Computed values

Crystal & Space group & Functional & Result \\
\hline
GdCdSn$_{2}$ & P4/mmm & DFT-r2SCAN & electrons per atom (filled shells, Sn 5s) 1.5; band centre from the Fermi level (filled shells, Sn 5s) -7.37 eV; electrons per atom (filled shells, Sn 5p) 2.8; band centre from the Fermi level (filled shells, Sn 5p) -2.87 eV \\
Ta$_{2}$RhPt$_{6}$ & C2/m & DFT-r2SCAN & electrons per atom (filled shells, Ta 5d) 3.8; band centre from the Fermi level (filled shells, Ta 5d) -3.75 eV; electrons per atom (filled shells, Rh 4d) 8.3; band centre from the Fermi level (filled shells, Rh 4d) -3.10 eV; electrons per atom (filled shells, Pt 5d) 8.9; band centre from the Fermi level (filled shells, Pt 5d) -3.83 eV \\
W$_{4}$Cr$_{3}$ & I4/mmm & DFT-r2SCAN & electrons per atom (filled shells, W 5d) 4.9; band centre from the Fermi level (filled shells, W 5d) -3.00 eV; electrons per atom (filled shells, Cr 3d) 5.1; band centre from the Fermi level (filled shells, Cr 3d) -2.34 eV \\
HfZr5Ti2 & Immm & DFT-r2SCAN & electrons per atom (filled shells, Hf 5d) 2.9; band centre from the Fermi level (filled shells, Hf 5d) -1.52 eV; electrons per atom (filled shells, Zr 4d) 3.2; band centre from the Fermi level (filled shells, Zr 4d) -1.61 eV; electrons per atom (filled shells, Ti 3d) 2.9; band centre from the Fermi level (filled shells, Ti 3d) -1.21 eV \\
NaNiInCl6 & P-31c & r2SCAN+U & electrons per atom (filled shells, Ni 3d) 8.3; band centre from the valence band top (filled shells, Ni 3d) -2.75 eV; electrons per atom (filled shells, In 5s) 0.8; band centre from the valence band top (filled shells, In 5s) -6.09 eV; electrons per atom (filled shells, In 5p) 1.4; electrons per atom (filled shells, Cl 3p) 5.5 \\
Hf6FePt2 & Amm2 & DFT-r2SCAN & electrons per atom (filled shells, Hf 5d) 3.0; band centre from the Fermi level (filled shells, Hf 5d) -2.12 eV; electrons per atom (filled shells, Fe 3d) 7.0; band centre from the Fermi level (filled shells, Fe 3d) -1.96 eV; electrons per atom (filled shells, Pt 5d) 8.8; band centre from the Fermi level (filled shells, Pt 5d) -4.06 eV \\
RbCr$_{2}$PaO$_{8}$ & C2/m & DFT-r2SCAN & electrons per atom (filled shells, Pa 5f) 1.5; band centre from the valence band top (filled shells, Pa 5f) -4.09 eV; electrons per atom (filled shells, O 2p) 4.7; band centre from the valence band top (filled shells, O 2p) -4.27 eV \\
Sr$_{2}$IrZn$_{3}$Ge$_{4}$ & P-4m2 & DFT-r2SCAN & electrons per atom (filled shells, Ge 4p) 3.5; band centre from the Fermi level (filled shells, Ge 4p) -3.17 eV \\
LaIrIn4 & Cmcm & DFT-r2SCAN & electrons per atom (filled shells, In 5s) 1.1; band centre from the Fermi level (filled shells, In 5s) -5.63 eV; electrons per atom (filled shells, In 5p) 1.9; band centre from the Fermi level (filled shells, In 5p) -3.07 eV \\
ScInBr$_{4}$ & C2/m & r2SCAN+rVV10 & electrons per atom (filled shells, Sc 3d) 1.5; electrons per atom (filled shells, In 5s) 1.9; band centre from the valence band top (filled shells, In 5s) -2.47 eV; electrons per atom (filled shells, In 5p) 0.8; electrons per atom (filled shells, Br 4p) 5.4; band centre from the valence band top (filled shells, Br 4p) -2.74 eV \\
SrPtUO6 & P-31c & DFT-r2SCAN & electrons per atom (filled shells, Pt 5d) 7.6; band centre from the valence band top (filled shells, Pt 5d) -3.93 eV; electrons per atom (filled shells, U 6d) 1.6; band centre from the valence band top (filled shells, U 6d) -4.30 eV; electrons per atom (filled shells, U 5f) 2.5; band centre from the valence band top (filled shells, U 5f) -2.41 eV \\
LaRh$_{2}$SbAs & P4/nmm & DFT-r2SCAN & electrons per atom (filled shells, La 5d) 2.2; band centre from the Fermi level (filled shells, La 5d) -2.63 eV; electrons per atom (filled shells, La 4f) 0.2; band centre from the Fermi level (filled shells, La 4f) -1.91 eV; electrons per atom (filled shells, Rh 4d) 8.4; band centre from the Fermi level (filled shells, Rh 4d) -2.77 eV \\
C$_{6}$H$_{6}$ClN$_{5}$ & P2$_{1}$ & r2SCAN+rVV10 & electrons per atom (filled shells, C 2p) 2.7; band centre from the valence band top (filled shells, C 2p) -5.00 eV; electrons per atom (filled shells, H 1s) 0.6; band centre from the valence band top (filled shells, H 1s) -6.18 eV; electrons per atom (filled shells, N 2p) 3.3; band centre from the valence band top (filled shells, N 2p) -4.62 eV \\
LaSc2Ag2Sn2 & R-3m & DFT-r2SCAN & electrons per atom (filled shells, La 5d) 2.2; band centre from the Fermi level (filled shells, La 5d) -2.06 eV; electrons per atom (filled shells, La 4f) 0.1; band centre from the Fermi level (filled shells, La 4f) -1.70 eV; electrons per atom (filled shells, Sc 3d) 1.9; band centre from the Fermi level (filled shells, Sc 3d) -2.19 eV \\
CaPd$_{4}$Zn$_{2}$In & R-3m & DFT-r2SCAN & electrons per atom (filled shells, In 5p) 2.6; band centre from the Fermi level (filled shells, In 5p) -3.39 eV \\
SrLaAu2Ge2 & Imm2 & DFT-r2SCAN & electrons per atom (filled shells, La 5d) 2.0; band centre from the Fermi level (filled shells, La 5d) -2.48 eV; electrons per atom (filled shells, La 4f) 0.2; band centre from the Fermi level (filled shells, La 4f) -1.63 eV; electrons per atom (filled shells, Au 5d) 9.6; band centre from the Fermi level (filled shells, Au 5d) -4.98 eV \\